First-principles data

SrBi2O4 [C2/m], holes by r2SCAN + SOC → S at carrier concentration 1e+18 cm⁻³ and T = 600 K 755 μV/K, S at carrier concentration 1e+19 cm⁻³ and T = 600 K 556 μV/K, S at carrier concentration 1e+20 cm⁻³ and T = 600 K 358 μV/K, S at carrier concentration 1e+21 cm⁻³ and T = 600 K 162 μV/K